Crystal & Symmetry & Theory & Remark & Pugh ratio (K/G) & Speed of longitudinal sound waves [km s⁻¹] & Shear-wave speed c$_s$ [km s⁻¹] & Average acoustic velocity [km s⁻¹] & T$_D$ [K] & κ$_{min}$ [W m⁻¹ K⁻¹] \\
\hline
V$_5$Tl$_3$O$_{14}$ & P31m, no. 157 & DFT (r2SCAN) & - & 2.04 & 3.68 & 2.00 & 2.24 & 268 & 0.69 \\
Hf2NiCu3 & P4mm & DFT (r2SCAN) & metallic, and in good metals electrons carry most of the heat & 2.57 & 4.54 & 2.30 & 2.58 & 314 & 0.85 \\
NbMn2 & Fd-3m & DFT (r2SCAN) & metallic, and in good metals electrons carry most of the heat & 1.34 & 5.19 & 3.18 & 3.51 & 427 & 1.1 \\
Co$_5$V$_4$Sb$_5$ & I-4, no. 82 & DFT (r2SCAN) & - & 2.05 & 5.65 & 3.07 & 3.43 & 399 & 1.0 \\
NaVOF$_4$·H$_2$O & Pna2$_1$, no. 33 & DFT (r2SCAN) & - & 1.91 & 3.62 & 2.01 & 2.24 & 296 & 0.84 \\
Cr$_2$NdB$_6$ & Immm, no. 71 & DFT (r2SCAN) & metallic, and in good metals electrons carry most of the heat & 1.08 & 8.63 & 5.55 & 6.09 & 856 & 2.4 \\
Sb$_3$AsTe$_3$ & R-3m, no. 166 & r²SCAN+rVV10 & metallic, and in good metals electrons carry most of the heat & 1.64 & 3.20 & 1.86 & 2.06 & 196 & 0.39 \\
BaNb8O14 & Pbam & DFT (r2SCAN) & - & 1.70 & 7.32 & 4.20 & 4.67 & 599 & 1.6 \\
CrMn$_2$Se$_4$ & P-1, no. 2 & DFT (r2SCAN) & metallic, and in good metals electrons carry most of the heat & 1.75 & 4.24 & 2.42 & 2.69 & 294 & 0.68 \\
Pt$_2$NiSi$_4$ & R-3m, no. 166 & DFT (r2SCAN) & metallic, and in good metals electrons carry most of the heat & 3.65 & 5.18 & 2.32 & 2.62 & 317 & 0.90 \\
Au$_2$Pd$_2$Ti & C2/m, no. 12 & DFT (r2SCAN) & metallic, and in good metals electrons carry most of the heat & 3.04 & 4.31 & 2.06 & 2.32 & 274 & 0.74 \\
SmAsTe & Pnma, no. 62 & r²SCAN+rVV10 & - & 1.51 & 4.21 & 2.50 & 2.77 & 278 & 0.58 \\
Ir$_4$VY$_2$Si$_3$ & P-4m2, no. 115 & DFT (r2SCAN) & metallic, and in good metals electrons carry most of the heat & 2.65 & 5.14 & 2.58 & 2.89 & 336 & 0.87 \\
CdKAsO$_4$ & R-3, no. 148 & DFT (r2SCAN) & - & 2.69 & 4.69 & 2.34 & 2.62 & 303 & 0.79 \\
Mo$_2$Sb$_3$ & C2/m, no. 12 & DFT (r2SCAN) & metallic, and in good metals electrons carry most of the heat & 1.60 & 4.84 & 2.83 & 3.14 & 337 & 0.76 \\
C3H10Br3NSn & P21 & r²SCAN+rVV10 & - & 2.08 & 2.49 & 1.35 & 1.51 & 188 & 0.51 \\
C9H9BrN2O4 & P-1 & r²SCAN+rVV10 & - & 3.88 & 3.14 & 1.38 & 1.55 & 213 & 0.69 \\
CeMg3 & Fm-3m & DFT (r2SCAN) & metallic, and in good metals electrons carry most of the heat & 1.21 & 4.74 & 2.97 & 3.27 & 330 & 0.68 \\
Cs$_2$B$_6$H$_6$ & Fm-3m, no. 225 & DFT (r2SCAN) & - & 2.70 & 2.85 & 1.42 & 1.59 & 189 & 0.50 \\
InLaBa$_3$O$_6$ & R-3c, no. 167 & DFT (r2SCAN) & - & 2.11 & 4.77 & 2.57 & 2.87 & 328 & 0.81 \\
Fe$_2$BiSi$_2$O$_9$ & P1, no. 1 & r²SCAN+U+rVV10 & - & 1.78 & 4.90 & 2.78 & 3.09 & 397 & 1.1 \\
Sc4RuZn3 & P4/mmm & DFT (r2SCAN) & metallic, and in good metals electrons carry most of the heat & 1.75 & 5.50 & 3.13 & 3.48 & 396 & 0.95 \\
nickel(II) hexacyanoplatinate(IV) & Fm-3m, no. 225 & DFT (r2SCAN) & - & 3.41 & 6.00 & 2.76 & 3.11 & 340 & 0.87 \\
Ru$_2$ZrP$_2$ & I4/mmm, no. 139 & DFT (r2SCAN) & metallic, and in good metals electrons carry most of the heat & 2.23 & 6.68 & 3.54 & 3.95 & 482 & 1.3 \\